First-principles data

HSE predicts that monoclinic strontium magnesium telluride SrMg5Te6 (space group #12) (remark: without LO-TO splitting) has a maximum zone-center phonon frequency (no LO-TO splitting) of 271 cm⁻¹.
r2SCAN+rVV10 shifted to the HSE06 gap predicts that parapierrotite (TlSb5S8) has a refractive index extrapolated to infinite wavelength of 3.11, a high-frequency relative permittivity of 9.70, a n at 589 nm of 3.73, a long-wavelength birefringence of 0.390, a birefringence at 589 nm of 0.685 and a direct optical absorption onset E_onset at 1 μm⁻¹ of 2.20 eV.
r2SCAN+SOC predicts that hexagonal scandium molybdenum arsenide Sc6MoAs2(10-10) surface (space group #189) (t_film = 12.6 Å) has a surface formation energy of 1.04 J m-2.
r²SCAN predicts that monoclinic La-Cu-Ag compound La4Cu2Ag5 (space group #10) has a reflectivity (450 nm) of 47 %, a reflectivity (550 nm) of 53 %, a reflectivity (633 nm) of 58 % and a reflectivity (650 nm) of 59 %.
Experiment gives TiO2 (rutile, P42/mnm) a density of 4.26 g/cm³ (specific gravity). HSE predicts that monoclinic titanium(IV) oxide (space group #14) has a ρ_calc of 1.848 g/cc, a nearest-neighbor distance averaged over all atoms of 1.799 angstrom, a lattice parameter a of 10.18 angstrom, a b-axis lattice constant of 5.877 angstrom, a lattice parameter c of 11.75 angstrom and a conventional unit-cell parameter β of 125.3 °.
r²SCAN gives monoclinic sodium calcium hafnium oxide Na2Ca3HfO6 (space group #12) an E_form of -3.00 eV/atom.
HSE06 + SOC gives holes in trigonal La6Al2GeS14 (space group #143) a maximum power factor divided by relaxation time at 300 K of 4.8 ×10¹⁰ W/(m K² s), a maximum power factor divided by relaxation time at 600 K of 12 ×10¹⁰ W/(m K² s) and a maximum power factor divided by relaxation time at 900 K of 16 ×10¹⁰ W/(m K² s).
r²SCAN predicts that orthorhombic strontium copper oxide SrCu2O3 (space group #65) (300 K) has a wavenumber below which modes carry 50% of the heat in a polycrystal with 100 nm grains of 102 cm⁻¹ and a wavenumber below which modes carry 90% of the heat in a polycrystal with 100 nm grains of 269 cm⁻¹.